We ran r²SCAN on the (010) facet of MnB (manganese monoboride) [Cmcm] (Mn termination above B) and found that its surface energy is 2.29 J/m2.
When the (201) facet of CaMnBeP2 [P21/m] is calculated with r²SCAN, the surface energy is 0.63 J/m2.